First-principles data

1. trigonal Mg3W4Se8Br6 (P312, No. 149): r²SCAN+rVV10 unit cell volume 508.6 Å³, number of atoms in the cell 21